Crystal; Space group; System; Theory; Remark; Result
a-Sr₂₀Ti₂₀O₆₀ (at.%); -; substitutional chlorine impurity at the oxygen site; HSE06 hybrid DFT; "this method failed its lab check; a learned potential made the glass"; site-to-site standard deviation of the ε(+1/0) transition level relative to the valence band maximum 0.15 eV
Hg₃AsI₃; Pm, No. 6; -; HSE06 hybrid DFT; -; calculated electronic band gap 1.02 eV
Y(NO₃)₃ (yttrium trinitrate); P2₁/c, No. 14; -; HSE06 hybrid DFT; -; calculated electronic band gap 5.36 eV
KCeCl₅; C2/c, No. 15; -; HSE06 hybrid DFT; -; "calculated E_g^dir 2.90 eV; calculated band-gap energy (incl. SOC) 2.74 eV; calculated E_g^dir (with SOC) 2.74 eV"
Mg₁₂Nd; C2/m, No. 12; -; r2SCAN meta-GGA; -; "near-Fermi-level density of states (DOS, window half-width ≈ 0.4 eV) 0.493 states/eV per atom; spin polarization ratio near the Fermi energy 20.17 %; maximum local spin moment 3.157 μB"
wurtzite BeTe; P63mc; Te vacancy; r²SCAN with HSE06 band edges; further charges may be stable; "zero-phonon line for electron capture in charge state +1 1.66 eV; relaxation energy E_rel (electron capture, initial charge +1) 0.49 eV; mean phonon energy ħω for electron capture at q = +1 25 meV; lower-bound estimate of the Huang–Rhys parameter S for electron trapping in charge state +1 19.1; classical ΔE_b for nonradiative electron capture at charge +1 0.70 eV; PL peak position for radiative electron capture by the +1 charge state 1.17 eV"
K₃PmY₂Se₆; C2/m, No. 12; -; r²SCAN+rVV10; -; V/N 29.1 A^3/atom
MgZn₂N₂; P3̄m1, No. 164; under biaxial strain of +1% in the (0001) plane; PBEsol on HSE06 bands + spin-orbit coupling; -; "directionally averaged electron mobility at room temperature 789.8 cm² V⁻¹ s⁻¹; average electron mobility in the strained plane at room temperature 769.1 cm² V⁻¹ s⁻¹; out-of-plane component of the electron mobility μ_n under in-plane strain (300 K) 831.2 cm² V⁻¹ s⁻¹"